First-principles data

At the r2SCAN level, monoclinic Sc₃Cu₂Zn₄ [C2/m] shows an E_above_hull of 17 meV per atom, a cohesive energy of the solid of 3.21 eV atom⁻¹, a N(EF) of 0.51 per eV per atom, a bare Sommerfeld coefficient of 10.71 mJ/(mol K²) and a density of 5.87 g/cc.